First-principles data

Crystal  Symmetry  Method  Result
GeMo4Se8  No. 216  r²SCAN+rVV10  volume of the conventional unit cell (52 atoms) 1061 Å³; volume per atom 20.40 Å³
Be2Nb3  No. 127  r2SCAN  volume of the conventional unit cell (Z = 2) 142.4 Å³
H5KRb4  No. 166  PBEsol  volume of the conventional unit cell (hexagonal axes) 756.0 Å³; number of formula units Z 3
C15 ZrFe2  Fd-3m  BEEF-vdW  volume of the conventional unit cell 354.7 Å³; number of formula units Z 8
W2ReMoSn2  Cmcm  SevenNet-l3i5 (machine-learned potential)  volume of the conventional unit cell 464.8 Å³; number of formula units Z 4
Cd5Se4Te  No. 119  r2SCAN  volume of the conventional unit cell 602.1 Å³; number of formula units Z 2
Si4Th5  No. 191  r2SCAN  volume of the conventional unit cell (18 atoms) 446.9 Å³
L12 Pd3Sn  No. 221  PBEsol  volume of the conventional unit cell 62.86 Å³; number of formula units Z 1
HgCl2·H2O  No. 4  r²SCAN+rVV10  volume of the conventional unit cell (12 atoms) 208.6 Å³; volume per atom 17.38 Å³
montroydite (HgO)  No. 62  PBE+D3(BJ)  volume of the conventional unit cell (8 atoms) 135.5 Å³
O2V  No. 63  r2SCAN  volume of the conventional unit cell 283.0 Å³; number of formula units Z 8; volume per atom 11.79 Å³
MnRu3Co2  Amm2  PBEsol  volume of the conventional unit cell (Z = 2) 141.5 Å³